Calculated properties

| Crystal | Symmetry | Theory | Result |
|---|---|---|---|
| Os7Ru2As6 | R3 | DFT (r2SCAN) | unit cell volume (hexagonal axes, Z = 3) 695.0 Å³ |
| B20 CoSi | P213 | HSE06+D3 | unit cell volume (8 atoms) 84.24 Å³; volume per atom 10.53 Å³ |
| Ca3Ni2Ga4 | C2/m | DFT-PBEsol | cell volume V 354.5 Å³; number of formula units Z 2; volume per atom 19.70 Å³ |
| Ba2Ca2As2O | I4/mmm | DFT (r2SCAN) | cell volume (Z = 2) 378.3 Å³ |
| Ti6Rh8NiPd | I4/mmm | DFT (r2SCAN) | cell volume V (32 atoms) 459.9 Å³ |
| WTiC | R3m | optB88-vdW | cell volume (hexagonal axes, Z = 3) 114.3 Å³; volume per atom 12.70 Å³ |
| rock-salt germanium(II) sulfide | Fm-3m | DFT-PBE | cell volume 160.6 Å³; number of formula units Z 4 |
| Ir2Mg3 | P-3m1 | BEEF-vdW | volume of the conventional unit cell (5 atoms) 93.03 Å³ |